| Formula | Symmetry | Method | Result |
|---|---|---|---|
| Y4Zr3O12 | R-3 | SevenNet-0+D3(BJ) (machine-learned potential) | lowest optical phonon at the zone centre (negative if imaginary) 66.77 cm⁻¹ |
| triclinic Cu2ZnSiTeSe3 | P1, #1 | HSE06+D3 | calculated least direct gap 1.97 eV; calculated band gap with spin-orbit coupling 1.85 eV; density 5.59 g/cm³; energy above competing phases 13 meV/atom |
| orthorhombic KLiU2S4 | Cmcm, #63 | HSE06 | calculated band gap 0.68 eV |
| trigonal Sr2Bi2Te5 | P-3m1, #164 | r²SCAN+rVV10 | rms displacement at 298 K (Sr, c) 0.112 Å; rms displacement at 298 K (Sr, perpendicular to c) 0.104 Å; rms displacement at 298 K (Bi, c) 0.128 Å; rms displacement at 298 K (Bi, perpendicular to c) 0.117 Å; rms displacement at 298 K (Te, c) 0.111 Å; rms displacement at 298 K (Te, perpendicular to c) 0.105 Å |